DFT results

HfNb6Mo2 (space group C2/m) by r2SCAN meta-GGA -> elastic constant C44 21.4 GPa, elastic constant C55 47.4 GPa, elastic constant C66 30.8 GPa, elastic constant C15 19.0 GPa, elastic constant C25 14.6 GPa, elastic constant C35 -25.6 GPa